Calculated properties

We ran r2SCAN on La3Ni2Ge3 [R-3m] (remark: the magnetic order is undecided) and found that its net spin moment is 0.03 μB/atom. When rutile-type ZrO2 is calculated with PBEsol, the net spin moment is 0.00 μB/atom. When Zr2Cd4O [R-3m] is calculated with r2SCAN, the net spin moment is 0.07 μB/atom. We ran r2SCAN on SnMo6Se2S6 [R-3] and found that its net spin moment is 0.00 μB/atom.